First-principles data

Task: estimate the r²SCAN result for ErIr3B2 (P6/mmm).
Answer: ΔSC (no 4f moments) 1.1 meV, relative spread of the superconducting gap, neglecting 4f magnetic moments 93 %, London penetration depth in the absence of 4f moments 64 nm, ξ (no 4f moments) 51 nm, phonon-enhanced Sommerfeld coefficient 8.9 mJ/(K² mol of formula units) and total DOS at the Fermi level (both spins) 0.30 per eV per atom

Q: What does r²SCAN give for Pr3Ni4Ge4 (Immm)?
A: The ΔSC (no 4f moments) is 0.42 meV, the relative spread of the superconducting gap, neglecting 4f magnetic moments is 71 %, the London penetration depth in the absence of 4f moments is 69 nm, the ξ (no 4f moments) is 110 nm, the phonon-enhanced Sommerfeld coefficient is 32 mJ/(K² mol of formula units) and the total DOS at the Fermi level (both spins) is 0.75 per eV per atom.